First-principles data

Crystal  Space group  Theory  CIELAB lightness L*  Color coordinate a*  CIELAB b* (+ yellow, − blue)  C* (CIELAB color)
Zn₃Ag₂  No. 71  r²SCAN  92  1  3  3
Pd8Sn2P  C2/m  r²SCAN  79  -1  4  4
InHg₂Se  No. 12  r2SCAN+rVV10  73  0.00  0.00  0.00
IrLa₂Br  No. 166  r2SCAN+rVV10  56  11  -13  17